Calculated properties

| Compound | Space group | Functional | Result |
|---|---|---|---|
| rhombohedral NaBiS2 | R-3m | revPBE | unit-cell volume (hexagonal axes) 307.6 Å³; number of formula units Z 3 |
| rhombohedral InGa4N2Sb3 | R3m | PET-OMat-S (machine-learned potential) | conventional cell volume (hexagonal axes, 30 atoms) 693.7 Å³ |
| cubic Tl3TaS4 | I-43m | HSEsol | unit cell volume 444.3 Å³; number of formula units Z 2 |
| orthorhombic ordered Zr0.25Ti0.75O2 | C222 | DFT-PBEsol | unit cell volume 289.3 Å³; number of atoms in the cell 24 |